[r²SCAN-L] tetragonal RuTi2 (No. 139), substitutional vanadium on the Ti site, 1 in 18: density of states within about 0.4 eV of the Fermi level = 0.947 states/eV per atom
[r²SCAN] tetragonal MoGe2: density of states within about 0.4 eV of the Fermi level = 0.203 states/eV per atom
[PBEsol] trigonal Ag2AuPt (No. 164), 3 + 3 superlattice: density of states within about 0.4 eV of the Fermi level = 0.359 states/eV per atom
[r²SCAN] orthorhombic Zn2AgCu3Y (No. 42): density of states within about 0.4 eV of the Fermi level = 0.409 states/eV per atom, highest zone-centre vibration of the computed cell = 251.3 cm⁻¹, energy of mixing from YCu4Zn2 and YAg4Zn2 in the I4/mmm structure = 23.19 meV/atom
[vdW-DF3-opt1] tetragonal Zn4Pt2Rh (No. 139), substitutional Al on the Zn site, 25% Al: density of states within about 0.4 eV of the Fermi level = 0.259 states/eV per atom
[BEEF-vdW] orthorhombic MoNbTaP3 (No. 38): density of states within about 0.4 eV of the Fermi level = 0.314 states/eV per atom
[r²SCAN] rhombohedral Al8C3N4 (No. 166), substitutional Mg on the Al site (next to 3 C), 1 in 24: density of states within about 0.4 eV of the Fermi level = 0.124 states/eV per atom
[HSEsol] tetragonal Sn2IrRhBa (No. 129), substitutional Ag on the Rh site, 25% Ag: density of states within about 0.4 eV of the Fermi level = 0.534 states/eV per atom
[r²SCAN] orthorhombic Al2Rh3IrW2 (No. 38): density of states within about 0.4 eV of the Fermi level = 0.321 states/eV per atom, energy relative to the I4mm order = 1.728 meV/atom
[r²SCAN] monoclinic Ni5Pt2Co2Mn3 (No. 6): density of states within about 0.4 eV of the Fermi level = 0.613 states/eV per atom, spin polarisation near the Fermi level = -39.78 %, largest spin moment on one atom = 3.784 μB
[r²SCAN] tetragonal ordered Zn0.5Cd0.5S (No. 123), 1 + 1 superlattice: density of states within about 0.4 eV of the Fermi level = 0.186 states/eV per atom
[vdW-DF2] monoclinic PtSn2NbTe8 (No. 10): density of states within about 0.4 eV of the Fermi level = 0.588 states/eV per atom
[HSE06] Ta7Nb9 (Pm-3m), neutral Ta vacancy (site 1 of 3), 32-atom cell: density of states within about 0.4 eV of the Fermi level = 0.959 states/eV per atom
[PBEsol] Ca2IrCuN (P4/mmm), neutral Cu vacancy, 30-atom cell: density of states within about 0.4 eV of the Fermi level = 0.382 states/eV per atom
[rev-vdW-DF2] monoclinic Pt2Ta2HfS10 (No. 12), at 3 GPa: density of states within about 0.4 eV of the Fermi level = 0.289 states/eV per atom
[HSE12] tetragonal Cu2BeGeSe4 (No. 121), substitutional P on the Se site, 1 in 16: density of states within about 0.4 eV of the Fermi level = 0.147 states/eV per atom
[TM] BaEu2Cu6Al3 (C2/m), +3.6% biaxial strain in the (010) plane, other dimensions held: density of states within about 0.4 eV of the Fermi level = 1.551 states/eV per atom, spin polarisation near the Fermi level = 66.00 %, largest spin moment on one atom = 6.472 μB
[r²SCAN] monoclinic ZnFeSc2C (No. 12): density of states within about 0.4 eV of the Fermi level = 0.346 states/eV per atom
[SOGGA] YLu3Zr2P6 (Amm2), +1.5% biaxial strain in the (010) plane, other dimensions held: density of states within about 0.4 eV of the Fermi level = 0.277 states/eV per atom
[HSE06] tetragonal Nb4Ta3 (No. 139), substitutional Zr on the Ta site (site 1 of 2), 1 in 15: density of states within about 0.4 eV of the Fermi level = 1.164 states/eV per atom
[HSE06] orthorhombic Ga3AgSr2 (No. 69), substitutional Al on the Ga site (site 1 of 2), 1 in 18: density of states within about 0.4 eV of the Fermi level = 0.476 states/eV per atom
[PBEsol] orthorhombic NbTi3Si2 (No. 65): density of states within about 0.4 eV of the Fermi level = 0.636 states/eV per atom, energy relative to the Fmm2 order = 10.63 meV/atom
[PBEsol] monoclinic NiPd2VGe2 (No. 11): density of states within about 0.4 eV of the Fermi level = 0.614 states/eV per atom
[PBEsol] hexagonal Pd5Pt (No. 187), substitutional Fe on the Pd site (site 2 of 3), 1 in 45: density of states within about 0.4 eV of the Fermi level = 1.719 states/eV per atom, spin polarisation near the Fermi level = -5.81 %, net spin moment of the cell = 10.48 μB, largest spin moment on one atom = 3.407 μB
[BEEF-vdW] austenite (Fe), substitutional Au, 1 in 27: density of states within about 0.4 eV of the Fermi level = 1.140 states/eV per atom, spin polarisation near the Fermi level = -69.36 %, net spin moment of the cell = 68.36 μB, largest spin moment on one atom = 2.651 μB
[PBEsol] rhombohedral AlV3Zr2 (No. 166): density of states within about 0.4 eV of the Fermi level = 1.502 states/eV per atom, shear modulus (Hill average) = 42.30 GPa, Young's modulus (Hill average) = 115.3 GPa, elastic constant C11 = 188.9 GPa, elastic constant C12 = 130.2 GPa, elastic constant C13 = 98.90 GPa
[PBEsol] orthorhombic SnCdPb2Te4 (No. 66), +1.6% uniaxial strain along [100], other dimensions held: density of states within about 0.4 eV of the Fermi level = 0.135 states/eV per atom, energy relative to the unstrained cell = 1.746 meV/atom, uniaxial stress, positive in tension = 1.187 GPa
[r²SCAN+SOC] Ta3NbMo4 (P4/mmm), Ti substituting for Nb, 1 in 4: density of states within about 0.4 eV of the Fermi level = 0.782 states/eV per atom
[r²SCAN+D3(BJ)] monoclinic TiZr3Se2Te6 (No. 10), -1% biaxial strain in the (001) plane: density of states within about 0.4 eV of the Fermi level = 0.297 states/eV per atom, energy relative to the unstrained cell = 1.280 meV/atom, mean in-plane stress, positive in tension = -0.689 GPa
[vdW-DF2] rhombohedral Pb2Si5C4Ge3 (No. 160), at 1 GPa: density of states within about 0.4 eV of the Fermi level = 0.187 states/eV per atom
[PBEsol] HfPt2Au (I4/mmm): density of states within about 0.4 eV of the Fermi level = 0.291 states/eV per atom, highest zone-centre vibration of the computed cell = 170.6 cm⁻¹
[r²SCAN] monoclinic Al2Ga4N4SbP (No. 8), -1.5% biaxial strain in the (100) plane: density of states within about 0.4 eV of the Fermi level = 0.064 states/eV per atom, energy relative to the unstrained cell = 6.539 meV/atom, mean in-plane stress, positive in tension = -4.940 GPa